Q: What does r²SCAN+rVV10 give for Ga₉Ni₂Sc₃ (#71)?
A: The total magnetic moment is 0.00 μB/formula unit.